According to HISS, In6P3BiSb2 (space group P3m1) has a unit-cell volume of 360.2 Å³ and a number of formula units Z of 1.